First-principles data

Q: What does r²SCAN give for the (101) surface of HfMoSi [Pnma]?
A: The ΔE_ads of undissociated N2 at the r²SCAN level is -2.19 eV.

Task: estimate the r²SCAN result for the (01-15) surface of Nd2Ni2S [R-3m].
Answer: ΔE_ads of undissociated N2 at the r²SCAN level -0.80 eV

Task: estimate the r²SCAN result for the (101) surface of YSi3 [I4/mmm].
Answer: ΔE_ads of undissociated N2 at the r²SCAN level -0.25 eV